Simulation summary

r²SCAN+rVV10 predicts that CsKS2SeSi in C2/m has a conventional cell volume (24 atoms) of 733.4 Å³.